Calculated properties

According to r2SCAN+rVV10, LiZr4S7 [No. 164] has a volume of the conventional unit cell (Z = 1) of 241.6 Å³. According to r2SCAN+U, MgCo2F6 [No. 146] has a volume of the conventional unit cell (hexagonal axes, 27 atoms) of 329.7 Å³. According to PET-MAD-S 1.6 (machine-learned potential), Sc6Zn5Si [No. 65] has a volume of the conventional unit cell of 439.6 Å³ and a number of formula units Z of 2. At the r2SCAN meta-GGA level, La2MgBe2Si2O10 [No. 14] shows a volume of the conventional unit cell of 382.2 Å³ and a number of atoms in the cell of 34. At the WC level, Sr2PdO3 [No. 71] shows a volume of the conventional unit cell (12 atoms) of 177.3 Å³ and a volume per atom of 14.77 Å³. At the DFT (PBEsol) level, In4Al2AsPSb4 [No. 5] shows a volume of the conventional unit cell of 715.9 Å³ and a number of atoms in the cell of 24. According to DFT (PBEsol), CdSrPBr [No. 160] has a volume of the conventional unit cell (hexagonal axes, 12 atoms) of 334.4 Å³. According to r2SCAN meta-GGA, FrKAu2 [No. 38] has a volume of the conventional unit cell of 300.7 Å³ and a number of atoms in the cell of 8. At the DFT-LDA level, NaGaGeBrCl5 [P1] shows a volume of the conventional unit cell (9 atoms) of 210.4 Å³. At the DFT (PBEsol) level, HfPdCu [No. 107] shows a volume of the conventional unit cell (6 atoms) of 93.73 Å³ and a volume per atom of 15.62 Å³. At the r2SCAN meta-GGA level, Sr2Ni3Si3P6 [No. 155] shows a volume of the conventional unit cell (hexagonal axes, 42 atoms) of 766.5 Å³. At the rVV10 level, Si2HCl5 [No. 14] shows a volume of the conventional unit cell (Z = 4) of 812.5 Å³. According to DFT (PBEsol), NbV2Mo3Si2 [No. 5] has a volume of the conventional unit cell of 224.8 Å³, a number of formula units Z of 2 and a volume per atom of 14.05 Å³. According to PET-MAD-S 1.6 (machine-learned potential), Ge3S2Se [No. 71] has a volume of the conventional unit cell (12 atoms) of 249.2 Å³ and a volume per atom of 20.77 Å³. At the DFT (PBEsol) level, B1 zinc monoxide shows a volume of the conventional unit cell (Z = 4) of 77.58 Å³. At the PET-OMat-S (machine-learned potential) level, ordered VTa0.5Nb0.5O4 [No. 44] shows a volume of the conventional unit cell of 278.2 Å³ and a number of atoms in the cell of 24.